Simulation summary

KNi2Sn5As3 (space group R3m); r²SCAN; net moment 0.00 μB per atom
CdHgPt2 (space group P4/mmm); r²SCAN; net moment 0.00 μB per atom
As2CdNi4 (space group P4_2/mnm); r²SCAN; net moment 0.00 μB per atom
Ca2O6PdTi (space group R3); r²SCAN; net moment 0.00 μB per atom
VP (space group P-6m2); r²SCAN; net moment 0.00 μB per atom
BeSe4Tl2 (space group I-42m); r²SCAN+rVV10; net moment 0.00 μB per atom
H2O4PRb (space group P2_1/c); r²SCAN; net moment 0.00 μB per atom
Li2MoO4 (space group C2/c); r²SCAN+rVV10; net moment 0.00 μB per atom
O6TiW2 (space group P4_2/mnm); r²SCAN; net moment 0.00 μB per atom
Ag2BrCl9Cs2La2 (space group C2); r²SCAN; net moment 0.00 μB per atom
L12 MnPt3 (space group Pm-3m); r²SCAN; net moment 1.14 μB per atom [experimental value: saturation moment per atom = 1.03 μB (Cu3Au type, 77 K)]
Ag6NaTe4 (space group I4/mmm); r²SCAN+rVV10; net moment 0.00 μB per atom
π-BO3Sm (space group C2/c); r²SCAN (remark: 4f moments left out); net moment 0.00 μB per atom
Fe2Zr3Ta2O13 (space group Cm); PBE; net moment 0.00 μB per atom
F8HfMn (space group C2/c); r²SCAN+rVV10; net moment 0.00 μB per atom
CeF2O (space group Pnma); r²SCAN; net moment 0.00 μB per atom